Simulation summary

HSE run on Ac2MnPuS6 in R-3 finished: calculated electronic band gap = 1.33 eV
r²SCAN run on Ba2Pd3Sn4Bi in P-4m2 finished: calculated electronic band gap = 0.00 eV
HSE run on Gd2Ni2O5 in P4/mmm finished: calculated electronic band gap = 1.98 eV
HSE run on CaLa2O4 in Fd-3m finished: calculated electronic band gap = 5.27 eV
DD-r²SCANH run on ZnS in P3m1, -1.5% biaxial strain in the (10-10) plane finished: calculated electronic band gap = 3.95 eV; vs expt.: unstrained ZnS (phase not stated): band gap = 3.67 eV (direct)
vdW-DF3-opt1 run on VNbO5 in P4/nmm, -0.75% uniaxial strain along [100] finished: calculated electronic band gap = 1.38 eV
HSE run on Cs2PdPu3O12 in C2/m finished: calculated electronic band gap = 0.92 eV
HSE run on K2LiMgCl5 in Cmc21 finished: calculated electronic band gap = 6.31 eV
HSE run on La2Ta2O7F2 in C2/m finished: calculated electronic band gap = 4.65 eV
GGA-PBEsol run on Mn3Co2PtNi2 in Fmm2, -2.4% biaxial strain in the (001) plane (remark: doubtful) finished: calculated electronic band gap = 0.00 eV
LDA run on WSTe in Cm finished: calculated electronic band gap = 0.23 eV
HSE run on Li2TlCoO4 in I-42m finished: calculated electronic band gap = 1.91 eV
HSE run on CsTlO2 in R-3m finished: calculated electronic band gap = 2.09 eV
r²SCAN+rVV10 run on BaCuSi in P2_13 finished: calculated electronic band gap = 0.00 eV
TASK run on InN in F-43m finished: calculated electronic band gap = 0.36 eV; vs expt.: band gap = 0.61 eV (zincblende, direct)
HSE run on O'3-NaNiO2 in C2/m finished: calculated electronic band gap = 2.25 eV